Computed values

r²SCAN run on SrCu2Zn in R3m finished: E above hull = 24 meV atom⁻¹, cohesive energy of the solid = 2.90 eV atom⁻¹, N(EF) = 0.44 per eV per atom, bare Sommerfeld coefficient = 4.16 mJ/(mol K²), density ρ = 5.63 g/cc
r²SCAN run on Ca2Rh3Ga in R-3m finished: E above hull = 0.0 meV atom⁻¹, cohesive energy of the solid = 4.53 eV atom⁻¹, N(EF) = 0.41 per eV per atom, bare Sommerfeld coefficient = 5.76 mJ/(mol K²), density ρ = 7.18 g/cc
r²SCAN run on TiV4Mo3 in P4/mmm finished: E above hull = 36 meV atom⁻¹, cohesive energy of the solid = 5.11 eV atom⁻¹, N(EF) = 0.96 per eV per atom, bare Sommerfeld coefficient = 18.00 mJ/(mol K²), density ρ = 7.71 g/cc
r²SCAN run on Ca3Ir4Ge4 in I-43m finished: molar heat capacity at constant volume at 50 K = 92 J/(mol K), molar heat capacity at constant volume at 100 K = 184 J/(mol K), molar heat capacity at constant volume at 200 K = 243 J/(mol K), molar heat capacity at constant volume at 298 K = 260 J/(mol K), molar heat capacity at constant volume at 600 K = 271 J/(mol K), molar heat capacity at constant volume at 1000 K = 273 J/(mol K)
r²SCAN run on bulk PdGa finished: (V_compound − V_elements)/V_elements = -13.5 %, formation energy = -128.0 kJ/mol, E_hull (compound itself excluded from the hull) = -20 kJ/mol
r2SCAN+U run on MgCoFe4O8 in R3m finished: molar heat capacity at constant volume at 50 K = 22 J/(mol K), molar heat capacity at constant volume at 100 K = 88 J/(mol K), molar heat capacity at constant volume at 200 K = 204 J/(mol K), molar heat capacity at constant volume at 298 K = 266 J/(mol K), molar heat capacity at constant volume at 600 K = 325 J/(mol K), molar heat capacity at constant volume at 1000 K = 340 J/(mol K)
r2SCAN+rVV10 run on rhombohedral Bi2Te3 in R-3m finished: molar heat capacity at constant volume at 50 K = 79.0 J/(mol K), molar heat capacity at constant volume at 100 K = 109.5 J/(mol K), molar heat capacity at constant volume at 200 K = 120.5 J/(mol K), molar heat capacity at constant volume at 298 K = 123.0 J/(mol K), molar heat capacity at constant volume at 600 K = 124.5 J/(mol K), molar heat capacity at constant volume at 1000 K = 124.5 J/(mol K) [expt.: heat capacity 124 J/(mol K) (polycrystal, 300 K)]
r²SCAN run on TaWMo2 in P4/mmm finished: E above hull = 4 meV atom⁻¹, cohesive energy of the solid = 6.94 eV atom⁻¹, N(EF) = 0.43 per eV per atom, bare Sommerfeld coefficient = 4.04 mJ/(mol K²), density ρ = 14.27 g/cc, formation energy E_f calculated with spin–orbit coupling (SOC) = -0.140 eV atom⁻¹
r²SCAN run on Ba3Pd4Ag2 in C2/m finished: E above hull = 52 meV atom⁻¹, cohesive energy of the solid = 3.62 eV atom⁻¹, N(EF) = 0.44 per eV per atom, bare Sommerfeld coefficient = 9.36 mJ/(mol K²), density ρ = 7.51 g/cc
r2SCAN+rVV10 run on amorphous Al43Ti36Hf21 oxide (remark: a learned potential made the glass) finished: phonon entropy Sph (T = 300 K) = 1.90 k_B per atom, zero-point vibrational energy = 80.2 meV atom⁻¹
PBEsol+DMFT run on SnMoS2Te2 in P-6m2 finished: linear specific heat coefficient γ = 2.352 mJ/(mol K²)
r2SCAN+rVV10 run on BaSr2Ni in Cmcm finished: E above hull = 115 meV atom⁻¹, cohesive energy of the solid = 2.66 eV atom⁻¹, N(EF) = 0.53 per eV per atom, bare Sommerfeld coefficient = 5.00 mJ/(mol K²), density ρ = 3.90 g/cc
r²SCAN run on Ir5In2B4 in Cm finished: E above hull = 70 meV atom⁻¹, cohesive energy of the solid = 6.13 eV atom⁻¹, N(EF) = 0.27 per eV per atom, bare Sommerfeld coefficient = 6.9 mJ/(mol K²), density ρ = 13.92 g/cc, formation energy E_f calculated with spin–orbit coupling (SOC) = -0.181 eV atom⁻¹
PBEsol+DMFT run on Ti2InN in P63/mmc finished: linear specific heat coefficient γ = 6.872 mJ/(mol K²)
r2SCAN+rVV10 run on K3InP2 in Ibam finished: phonon entropy at 50 K = 34.8 J/(mol K), phonon entropy at 100 K = 91.8 J/(mol K), phonon entropy at 200 K = 177.0 J/(mol K), phonon entropy at 298 K = 232.2 J/(mol K), phonon entropy at 600 K = 334.2 J/(mol K), phonon entropy at 1000 K = 410.4 J/(mol K)
r2SCAN, harmonic, at constant volume run on BaHgO2 in R-3m finished: isochoric heat capacity at 298 K from r2SCAN harmonic lattice dynamics = 87.2 J/(mol K)